Calculations on Ni (space group No. 225) with PBE yield a conventional cell volume of 43.49 Å³ and a number of atoms in the cell of 4.

Calculations on Hf2TiN4 (space group No. 62) with r²SCAN yield a conventional cell volume of 345.2 Å³ and a number of formula units Z of 4.